{"formula": "TiSrSi4N7(0001) slab", "sg": "P6_3mc, hexagonal", "xc": "DFT (r2SCAN)", "remark": "may be polar", "surface energy γ [J/m²]": 1.8}